monoclinic NbFeTe₂ (P2₁/c) | r²SCAN+rVV10 | average Fe Bader charge: 0.10 e | average Nb Bader charge: 1.04 e | average Te Bader charge: -0.57 e
tetragonal GaCd₂KSe₄ (I4̄) | HLE17 | hole effective mass (harmonic mean over directions): 3.846 m_e
monoclinic Ag₂RhCa₈ (C2/m) | r²SCAN | 11 component of the elastic stiffness tensor in Voigt notation: 27.3 GPa | 12 component of the elastic stiffness tensor in Voigt notation: 22.2 GPa | 13 component of the elastic stiffness tensor in Voigt notation: 18.5 GPa | 22 component of the elastic stiffness tensor in Voigt notation: 36.2 GPa | 23 component of the elastic stiffness tensor in Voigt notation: 18.2 GPa | 33 component of the elastic stiffness tensor in Voigt notation: 28.2 GPa
tetragonal Co₅Mn₄ (I4/mmm) | r²SCAN | unit-cell edge length a: 8.723 Å | c: 2.876 Å | ρ: 7.808 g/cm3 | average nearest-neighbor distance: 2.435 Å | shortest bond length from Co to its first coordination sphere: 2.424 Å | distance from cobalt to the furthest atom in its first coordination sphere: 2.555 Å
orthorhombic CuYb₂Li₇N₄ (Imm2) | r²SCAN | formation energy from the elements: -0.6 eV/atom
Ge/Zn₀.₆Dy₀.₄O₀.₈₇N₀.₂₂ interface | dielectric-dependent PBE0 (remark: a learned potential made the glass; this method failed its lab check; 4f levels left out) | calculated dielectric film band gap (Eg): 3.134 eV
triclinic C₁₉H₁₃N₃ (P1̄) | r²SCAN+rVV10 shifted to the HSE06 gap | calculated onset–gap separation (E_onset − E_gap): 0.05 eV | direct optical absorption onset E_onset at 10 μm⁻¹: 3.68 eV | direct-transition absorption coefficient α(589 nm): 0.00 per μm | ideal PCE at 0.5 μm absorber thickness (direct transitions only): 0.6 %
orthorhombic Co₂Ge (dicobalt germanide) (Pnma) | r²SCAN | majority-minus-minority spin polarisation of the current: 42 % | ωp,min over all directions: 2.81 eV | ħω_p (largest principal component): 3.74 eV | resistivity × mean free path (ρλ): 15.7 10⁻¹⁶ Ω m² | ρλ along the best axis: 11.7 10⁻¹⁶ Ω m² | ρ × λ (worst-case axis): 21.5 10⁻¹⁶ Ω m²
GaAl2P3 (P3m1) | r²SCAN | ρ: 2.93 g/cm3 | signed distance to the hull of all other phases (positive above): 2 meV per atom | E_coh per atom: 4.04 eV/atom
cubic Al₃Na₄Ge₃O₁₂Cl (P4̄3n) | r²SCAN | distance to the convex hull: 0.0 meV per atom | E_coh per atom: 5.12 eV/atom | ρ: 2.79 g/cm3
monoclinic Ga₄Au₃ZnMg₂Sr₂ (Cm) | DFT-LDA | calculated band gap Eg: 0.0 eV
cubic AgPdMg₄ (F4̄3m) | r²SCAN | Drude plasma frequency: 4.79 eV | RMS Fermi velocity: 6.93 ×10⁵ m/s | product of resistivity and mean free path: 16.5 ×10⁻¹⁶ Ω m²
Sr2Ca2Bi2S (I4/mmm), electrons | r²SCAN with spin–orbit coupling (remark: The undoped crystal's own electrons and holes change the coefficient by 10 μV/K or more up to 10¹⁸ per cm³ at 900 K, and the second set's often at heavier doping and lower temperature too. Those values hang on the gap, and on giving electrons and holes the same relaxation time. r2SCAN usually makes a gap too narrow) | Seebeck coefficient S at T = 300 K and doping concentration 1e+18 cm⁻³: -353 μV K⁻¹ | Seebeck coefficient S at T = 300 K and doping concentration 1e+19 cm⁻³: -170 μV K⁻¹ | Seebeck coefficient S at T = 300 K and doping concentration 1e+20 cm⁻³: -59 μV K⁻¹ | Seebeck coefficient S at T = 300 K and doping concentration 1e+21 cm⁻³: -38 μV K⁻¹
monoclinic Hf₃TeSe₂H₃I₃ (Cm) | r²SCAN+D3(BJ) | average volume per atom: 21 Å³/atom
Mn3Fe3Ga2 (Pmmm) | r²SCAN-L | magnetic moment: 1.5 μB per atom
tetragonal SrWO₄ (strontium tungstate) (P4/nbm), C_O defect, optimal growth conditions for forming the defect | r²SCAN with HSE06 band edges | defect formation energy E^f for a mid-gap Fermi level: 3.47 eV
rhombohedral Pb₇Se₃Te₄ (R3̄m), 43% unlike-species pairs, R3̄m ordering | GFN1-xTB (tight binding) | configurational energy (R3m ordering taken as zero): -3.493 meV per atom
NbRu2Ir (P4/mmm) | r²SCAN | bare conduction-electron plasma energy Ep: 7.32 eV | minimum principal-axis bare plasma energy ħω_p,min: 7.26 eV | energy of the lowest-lying plasmon: 10.09 eV | total solar absorptance of an opaque surface: 32 % | VLT (10 nm film): 11 % | width of the photon-energy range with hyperbolic dispersion: 0.00 eV
hexagonal Ga₄TeSe₃ (P6₃mc) | HSE06 with spin-orbit coupling where it matters, averaged at 300 K, over all directions | HSE06 mean hole effective mass mh*: 0.29 m_e
tetragonal Ru₂MgO₆ (P4₂/mnm), Pᵢ defect | r²SCAN (remark: may include the filling of a band) | binding energy for single-P insertion: 3.46 eV
monoclinic C₁₂H₁₄AgF₆N₆P (C2/c) | r²SCAN+rVV10 | ρ: 2.21 g/cm3
tetragonal In₃SbSe₂ (I4/mmm), Sb_In[0] defect (next to 1 Sb and 5 Se), supercell size: 30 atoms | r²SCAN | electronic DOS in a window of about ±0.4 eV centered on the Fermi energy: 0.298 states/eV per atom
Y4GaInN6 (C2/m) | PET-OMat-S (machine-learned potential) | G_Hill: 76.50 GPa | E_Hill: 196.8 GPa | Poisson's ratio from the Hill-averaged bulk and shear moduli: 0.286 | longitudinal wave velocity of the polycrystalline aggregate: 6.380 km/s | polycrystalline transverse sound velocity: 3.492 km/s | elastic Debye temperature θD: 483.7 K
Sr3PbBr6Cl2 (C2/m) | HSE | calculated smallest direct band-gap energy Eg,dir: 4.78 eV | calculated band gap with SOC: 3.96 eV | calculated direct gap Eg,dir with spin-orbit coupling included: 4.07 eV
monoclinic Hg₂O₄N (P2₁/c) | r²SCAN+rVV10 | 11 component of the elastic stiffness tensor in Voigt notation: 77.3 GPa | 12 component of the elastic stiffness tensor in Voigt notation: 46.3 GPa | 13 component of the elastic stiffness tensor in Voigt notation: 41.2 GPa | 22 component of the elastic stiffness tensor in Voigt notation: 80.9 GPa | 23 component of the elastic stiffness tensor in Voigt notation: 42.8 GPa | 33 component of the elastic stiffness tensor in Voigt notation: 48.5 GPa
Ba12SrAu7 (R-3), (4-1-32) surface | r²SCAN | surface energy γ: 0.4 J m-2
tetragonal LiCsCl₂ (P4/nmm) | r²SCAN+rVV10 | magnetic moment: 0.0 μB per atom
SmMoO4Br (P-1) | r²SCAN shifted to the HSE06 gap | static index of refraction (electronic only): 2.00 | electronic dielectric constant: 4.02 | refractive index at 589 nm: 2.06 | static electronic birefringence: 0.158 | Δn(589 nm): 0.176 | constringence: 25
monoclinic GaY₄GeTe₂ (P2/m) | r²SCAN+rVV10 | ρ × λ (worst axis): 61.2 ×10⁻¹⁶ Ω m²
rhombohedral Zn₂Pb₂Se₃Te (R3m) | WC (remark: doubtful: it includes the strain energy of another functional's geometry) | formation energy from the elements: -0.4 eV/atom
rhombohedral TiSb₃P₆O₂₄ (R3) | r²SCAN+U | electron density-of-states effective mass: 2.8 m_e | NC (300 K): 1.2e+20 cm^-3 | E(next same-spin CB) − E(lowest CB): 0.16 eV | effective hole mass: 7.0 m_e | valence-band density-of-states effective mass: 5.6 m_e | Nv at 300 K: 3.3e+20 cm^-3
Sc4AlGe7 (I-4m2) | r²SCAN | ε′(633 nm): -2.1 | ε″(633 nm): 21